CdZnGeO₄ [Imma] by PBEsol → volume of the unit cell (28 atoms) 323.7 Å³, volume per atom 11.56 Å³
Ca₂HgO₃ [P3̄m1] by HSE06 → cell volume V (Z = 1) 84.10 Å³
Mn2InGe [I4mm] by HSE12s (remark: doubtful: it relaxed to a cell whose proportions differ from the given one's by over 8%) → cell volume (8 atoms) 163.8 Å³, volume per atom 20.48 Å³
Ti₆VMoC₄ [R3m] by SevenNet-l3i5 (machine-learned potential) → volume of the conventional unit cell (hexagonal axes, 36 atoms) 460.6 Å³
Fe₂ZrS₇ [Pm] by r2SCAN+rVV10 → unit cell volume 317.0 Å³, number of atoms in the cell 20
Sn₃SbTe₂ [Pnma] by r2SCAN+rVV10 → unit-cell volume 727.4 Å³, number of formula units Z 4, volume per atom 30.31 Å³
Zn₄OSe₃ [P4̄3m] by HSE06 → conventional cell volume (Z = 1) 158.6 Å³
La₂WO₆ [R3̄] by PET-OMat-S (machine-learned potential) → volume of the unit cell (hexagonal axes, Z = 3) 561.0 Å³
La₂FeGe₄ [Amm2] by PBEsol → cell volume V 297.2 Å³, number of atoms in the cell 14
FeCoNiGa [F4̄3m] by r2SCAN → volume of the unit cell (16 atoms) 187.8 Å³
K₂CuMn₂(SH)S₃ [Pmc2₁] by r2SCAN → unit-cell volume 426.2 Å³, number of formula units Z 2
KLuPtHfO₆ [R3] by r2SCAN+rVV10 → volume of the conventional unit cell (hexagonal axes) 375.9 Å³, number of formula units Z 3
BaSr3Ir2O8 [Amm2] by SevenNet-l3i5 (machine-learned potential) → unit cell volume 411.4 Å³, number of formula units Z 2
Ba₃La₃As₂PSe₃ [Cm] by r2SCAN → volume of the unit cell (24 atoms) 787.5 Å³
TaNbMo2S8 [Imm2] by rev-vdW-DF2 → unit-cell volume 444.9 Å³, number of formula units Z 2, volume per atom 18.54 Å³
Ba5Pt2In [Immm] by r2SCAN → volume of the conventional unit cell (16 atoms) 629.9 Å³, volume per atom 39.37 Å³